## Br4 Fr3 Ra2 Sb1 [#166]
r2SCAN+rVV10 results
cell volume (hexagonal axes): 1196 Å³
number of atoms in the cell: 30
volume per atom: 39.86 Å³

## Fe2 Ta1 Ti5 [#115]
HISS results
remark: doubtful: it relaxed to a cell whose proportions differ from the given one's by over 8%
cell volume: 119.0 Å³
number of atoms in the cell: 8

## Mo1 Nb2 V1 [#225]
HSE06 results
cell volume V: 255.6 Å³
number of atoms in the cell: 16

## Co1 Nb2 Si2 [#71]
r²SCAN results
unit cell volume (10 atoms): 140.2 Å³
volume per atom: 14.02 Å³

## TlNiInI6 [P-1]
r2SCAN+U+rVV10 results
unit cell volume (54 atoms): 2211 Å³
volume per atom: 40.94 Å³

## Ge4 Sn1 Te5 [#166]
r²SCAN results
unit cell volume (hexagonal axes): 830.5 Å³
number of atoms in the cell: 30

## Cl1 S1 Sb1 [#156]
HSE06+D3(BJ) results
unit-cell volume (3 atoms): 75.61 Å³
volume per atom: 25.20 Å³

## zinc-blende AlP
PET-OMAD-S (machine-learned potential) results
conventional cell volume: 163.7 Å³
number of atoms in the cell: 8
volume per atom: 20.47 Å³

## Ge2CO6 [C222]
r²SCAN results
unit cell volume (18 atoms): 233.9 Å³

## Au1 S2 Sb1 [#62]
r2SCAN+D3(BJ) results
unit cell volume: 369.3 Å³
number of atoms in the cell: 16
volume per atom: 23.08 Å³

## Ga1 H1 Si1 Sr1 [#156]
r2SCAN+rVV10 results
cell volume: 73.92 Å³
number of atoms in the cell: 4

## SiO2 [C2/c]
rigid-ion Morse (force field) results
remark: doubtful: it relaxed to a cell whose proportions differ from the given one's by over 8%
volume of the conventional unit cell (24 atoms): 318.5 Å³
volume per atom: 13.27 Å³

## In1 O3 Sc1 [#161]
LDA results
conventional cell volume (hexagonal axes, Z = 6): 356.6 Å³

## AuHg2GaSe3S [Cm]
PET-OMat-S (machine-learned potential) results
volume of the conventional unit cell (16 atoms): 433.3 Å³

## Pd3AgGe [Amm2]
r²SCAN results
unit-cell volume (30 atoms): 487.2 Å³
volume per atom: 16.24 Å³

## Mg14AlBi [Amm2]
r²SCAN results
cell volume V: 724.8 Å³
number of atoms in the cell: 32

## KBa2Mn2Bi5 [Ama2]
r²SCAN results
cell volume V: 1376 Å³
number of formula units Z: 4

## Ni5Ga2Al [Cmmm]
r²SCAN results
unit cell volume (16 atoms): 183.0 Å³
volume per atom: 11.44 Å³

## Cd1 Hg1 S1 Se1 [#160]
MACE-MPA-0+D3(BJ) (machine-learned potential) results
volume of the conventional unit cell (hexagonal axes): 329.6 Å³
number of formula units Z: 3

## Ca1 Cu1 P1 [#194]
LDA results
unit cell volume (Z = 2): 103.8 Å³

## TiMoO2(PO4)2 [P4/n]
r2SCAN+rVV10 results
unit cell volume (28 atoms): 317.8 Å³

## Sr5In [Pnma]
r²SCAN results
unit-cell volume: 1190 Å³
number of formula units Z: 4

## Ga2PAs [P21/m]
r2SCAN+D4 results
conventional cell volume: 171.3 Å³
number of atoms in the cell: 8
volume per atom: 21.42 Å³

## Fe1 O10 P2 V2 [#14]
r2SCAN+U results
unit cell volume (Z = 2): 345.3 Å³

## w-BN
r2SCAN+rVV10 results
unit cell volume: 23.60 Å³
number of formula units Z: 2
volume per atom: 5.900 Å³

## Zr3Ni [Pnma]
r²SCAN results
unit cell volume (Z = 4): 322.4 Å³

## Cd1 Cu2 O4 [#141]
LDA results
volume of the conventional unit cell: 324.6 Å³
number of formula units Z: 4

## Al5 Cu1 Rh4 [#123]
BLYP results
unit-cell volume: 140.2 Å³
number of formula units Z: 1

## Br1 Cl2 Cs1 Hg1 [#123]
r2SCAN+rVV10 results
cell volume V (5 atoms): 155.2 Å³

## Cu3Au-type ZrIr3
PBEsol results
unit cell volume (Z = 1): 60.85 Å³

## Al3 Lu1 O6 [#15]
r2SCAN+rVV10 results
cell volume V: 415.6 Å³
number of atoms in the cell: 40

## Ba3 Cd1 O9 Ta2 [#164]
r²SCAN results
conventional cell volume (15 atoms): 218.2 Å³